rocksalt EuS (space group Fm-3m) was studied in RPBE, where its Eu spin moment equals 6.77 Bohr magnetons.